DFT results

Q: What does r2SCAN+U give for Mo$_3$O$_{12}$Rh$_2$ [C2/c]?
A: The volume of the conventional unit cell is 1139 Å³ and the number of atoms in the cell is 68.

Task: estimate the PET-MAD-S 1.6 (machine-learned potential) result for R8 Ge [R-3].
Answer: volume of the conventional unit cell (hexagonal axes, 24 atoms) 502.5 Å³ and volume per atom 20.94 Å³

Task: estimate the r2SCAN+rVV10 result for Tl$_2$Te (thallium(I) telluride) [P-3m1].
Answer: volume of the conventional unit cell (Z = 1) 103.6 Å³

Task: estimate the MACE-MPA-0 (machine-learned potential) result for CoFe$_4$Ni$_2$Pt [P4/mmm].
Answer: volume of the conventional unit cell 97.28 Å³ and number of formula units Z 1

Q: What does DFT-PBEsol give for Fe$_3$O$_6$V [P-1]?
A: The volume of the conventional unit cell (20 atoms) is 196.4 Å³.

Q: What does DFT-PBEsol give for CoF$_6$Tl [R-3]?
A: The volume of the conventional unit cell (hexagonal axes) is 325.5 Å³ and the number of atoms in the cell is 24.

Task: estimate the SevenNet-l3i5+D3(BJ) (machine-learned potential) result for AlInO$_3$ [R32].
Answer: volume of the conventional unit cell (hexagonal axes) 321.2 Å³ and number of atoms in the cell 30

Q: What does DFT (r2SCAN) give for cubic perovskite potassium cadmium fluoride?
A: The volume of the conventional unit cell (Z = 1) is 84.36 Å³ and the volume per atom is 16.87 Å³.

Task: estimate the DFT (r2SCAN) result for fergusonite lutetium niobate [C2/c].
Answer: volume of the conventional unit cell (Z = 4) 284.6 Å³

Q: What does DFT-PBEsol give for Ag$_3$InSr$_2$ [Cm]?
A: The volume of the conventional unit cell is 306.1 Å³ and the number of formula units Z is 2.

Q: What does DFT (r2SCAN) give for Ho$_3$N$_4$OP [I4/mcm]?
A: The volume of the conventional unit cell is 418.3 Å³ and the number of atoms in the cell is 36.

Task: estimate the PET-OMAD-S (machine-learned potential) result for Cd$_2$PbSeTe$_2$ [Cm].
Answer: volume of the conventional unit cell (12 atoms) 423.8 Å³ and volume per atom 35.32 Å³

Task: estimate the PET-OMAD-S (machine-learned potential) result for ZrTe2 [P-3m1].
Answer: volume of the conventional unit cell (3 atoms) 85.77 Å³

Task: estimate the r2SCAN+rVV10 result for NaInP2 [P-421m].
Answer: volume of the conventional unit cell 208.1 Å³ and number of atoms in the cell 8

Task: estimate the DFT-PBEsol result for Ba$_2$O$_6$RuSn [P4/mmm].
Answer: volume of the conventional unit cell 133.5 Å³ and number of atoms in the cell 10

Task: estimate the rVV10 result for Ta$_2$Ti$_2$W$_3$ [R-3m].
Answer: volume of the conventional unit cell (hexagonal axes, Z = 3) 356.2 Å³ and volume per atom 16.96 Å³